DFT results

Within r2SCAN, CoNi2F6 in P42/mnm is found to have a mass density of 4.77 g cm⁻³, an energy relative to competing phases of 0 meV/atom and a cohesive energy (E_coh) of 4.40 eV/atom.